DFT results

Within HSE12, tetragonal AgIn5 (I4/mcm) (at 1 GPa) (remark: doubtful) is found to have an electronic density of states near the Fermi level (within about 0.4 eV) of 0.299 states/eV per atom.